Computed values

At the DFT-r2SCAN level, Pd5Y2Ge3 [#36] shows a Fermi-level density of states of 0.38 per eV per atom.
At the DFT-r2SCAN level, Pt2TaTi [#65] shows a Fermi-level density of states of 0.50 per eV per atom.
According to DFT-r2SCAN, FeHo2C4 [#72] has a Fermi-level density of states of 0.030 per eV per atom.
According to DFT-r2SCAN, η-carbide Ni2W4C has a Fermi-level density of states of 0.53 per eV per atom.
At the DFT-r2SCAN level, BiSn4In [#12] shows a Fermi-level density of states of 0.48 per eV per atom.
According to DFT-r2SCAN, AlMg4Sr5 [#123] has a Fermi-level density of states of 0.81 per eV per atom.
At the DFT-r2SCAN level, Zn9Sc2La [#166] shows a Fermi-level density of states of 0.62 per eV per atom.
According to DFT-r2SCAN, Ga8Zn [#139] has a Fermi-level density of states of 0.34 per eV per atom.